Calculated properties

1. CuNi₂Hf (I4/mmm, No. 139): r²SCAN density of states at the Fermi level 0.39 per eV per atom
2. Nb₇Sr₆O₂₁ (R-3, No. 148): r²SCAN density of states at the Fermi level 0.22 per eV per atom